| compound | symmetry | functional | remark | net moment per formula unit [μB] |
|---|---|---|---|---|
| Ge3N4 | Imma | DFT (r2SCAN) | - | 0.00 |
| LuIn | Pm-3m | DFT (r2SCAN) | - | 0.00 |
| cubic perovskite calcium titanate | - | DFT (r2SCAN) | - | 0.00 |
| NaGdCd10O8S4 | P1 | HSEsol | the magnetic order is undecided | 7.00 |
| Nb3W3Mo3Mn2Fe | Imm2 | DFT (r2SCAN) | doubtful; another spin order may be lower | 1.29 |
| Mn2BS4 | Fd-3m | DFT-PBE | - | 3.00 |
| Ag3PtSbTe4 | P2_1 | r²SCAN+rVV10 | - | 0.00 |
| Cs2InIrTe2Se2 | R-3m | r²SCAN+rVV10 | - | 0.00 |
| Cu3Ga3Te4Se2 | C2 | r²SCAN+rVV10 | - | 0.00 |
| CaSb2Te4 | P-1 | r²SCAN+rVV10 | - | 0.00 |
| Sr2ScMoO6 | P2_1/c | DFT (r2SCAN) | - | 1.0 |
| In2Te | P-3m1 | HSE06+D3 | - | 0.00 |